Calculations on Y2H2BrI3 (space group P-3m1) (P-3m1 order with 5% unlike pairs) with CAM-B3LYP (remark: doubtful: it includes the strain energy of another functional's geometry) yield a ΔE relative to the P3m1 ordered structure (20% unlike pairs) of 0.148 meV per atom.